DFT results

We ran r2SCAN+rVV10 on CuNb2Se6 (space group No. 12) and found that its layer exfoliation energy is 22.1 meV/Å², its energy of exfoliation is 78 meV per atom, its monolayer DOS at E_F is 0.51 per eV per atom, its monolayer work function is 5.24 eV and its vertical distance between the top and bottom atoms of a layer is 3.86 Å.